First-principles data

1. amorphous Ge30Sb9Se31.7Te29.3: HSE06 (remark: a learned potential made the glass) calculated gap without tail states 1.629 eV
2. amorphous As43Sb9Se48: HSE06 (remark: a learned potential made the glass) calculated gap without tail states 2.010 eV
3. a-Ge13Sb5Te71.3Se10.7: HSE06 (remark: a learned potential made the glass) calculated gap without tail states 1.330 eV
4. amorphous Ge19Si9Ga6Se46.9Te19.1: HSE06 (remark: a learned potential made the glass) calculated gap without tail states 1.920 eV